Computed values

DFT-PBEsol gives Cu4Zn2Si2Se5S3 in P1 (sheared by +6.75% between the [001] and [100] axes) a minimum optical phonon frequency ω_min at the Γ point (imaginary modes negative) of 51.21 1/cm.